DFT results

| Crystal | Symmetry | Functional | Result |
|---|---|---|---|
| MgLaNi2As2 | P-3m1 | r²SCAN | conventional cell volume 103.9 Å³; number of formula units Z 1 |
| YB2C2 | P4/mbm, tetragonal | r²SCAN | volume of the conventional unit cell 102.2 Å³; number of atoms in the cell 10 |
| RbSiB | C2/m | PBEsol | volume of the unit cell 268.4 Å³; number of atoms in the cell 12 |
| SrAg2Ga3 intermetallic | P6/mmm, hexagonal | PET-OMat-S (machine-learned potential) | cell volume 126.1 Å³; number of atoms in the cell 6 |
| Mg2PbSiP4 | I-4 | PBEsol+D3(BJ) | volume of the conventional unit cell (Z = 2) 369.4 Å³; volume per atom 23.09 Å³ |
| cadmium zinc oxide Cd2Zn3O5 | R3m, rhombohedral | SevenNet-0 (machine-learned potential) | volume of the conventional unit cell (hexagonal axes) 424.5 Å³; number of formula units Z 3 |
| C26H28N4O2 | P21/c, monoclinic | PET-OMat-S+D3(BJ) (machine-learned potential) | unit cell volume 1081 Å³; number of atoms in the cell 120 |
| Ta2CN | P-3m1, trigonal | OFR2 | volume of the conventional unit cell 89.53 Å³; number of formula units Z 2 |
| magnesium technetium oxide Mg6TcO8 | Fm-3m, cubic | r²SCAN | unit cell volume 607.8 Å³; number of atoms in the cell 60; volume per atom 10.13 Å³ |
| Mg2Pd3Cu intermetallic | P4/mmm, tetragonal | r²SCAN | volume of the conventional unit cell 88.50 Å³; number of atoms in the cell 6 |
| Ga4BPAs4 | Imm2 | GFN1-xTB (tight binding) | unit cell volume (20 atoms) 426.7 Å³ |
| rhodium oxide RhO2 | I41/amd, tetragonal | PBEsol | unit cell volume 140.3 Å³; number of formula units Z 4 |
| ordered Hg0.4Zn0.6Te | R3m, rhombohedral | HSE06 | unit cell volume (hexagonal axes, 30 atoms) 943.9 Å³ |
| tantalum vanadium carbide TaVC | P3m1, trigonal | r²SCAN | volume of the unit cell 37.18 Å³; number of formula units Z 1; volume per atom 12.39 Å³ |
| K3Sn5Cl3F10 | Cmcm | r2SCAN+rVV10 | cell volume (84 atoms) 1644 Å³; volume per atom 19.57 Å³ |
| hcp Cu | - | r²SCAN | unit cell volume 22.99 Å³; number of atoms in the cell 2 |